Simulation summary

Compound; Symmetry; System; Theory; Em (Cu_i, lowest-barrier path, HSE06) [eV]
orthorhombic ScNaSiO4; Pnma, No. 62; ion: Cu, by: interstitial, directions: 1; HSE06 (on a learned potential's structures, which DFT didn't relax again where its forces were small, with any size correction from that potential's own relaxations, and in HSE06's lattice); 1.43
orthorhombic TiLiSiO4; Cmcm, No. 63; -; HSE06 (on a learned potential's structures, which DFT didn't relax again where its forces were small, with any size correction from that potential's own relaxations, and in HSE06's lattice); 1.01